Calculated properties

thulium osmium boride TmOsB4 (space group Pbam) by r2SCAN → density of electronic states at εF 0.13 per eV per atom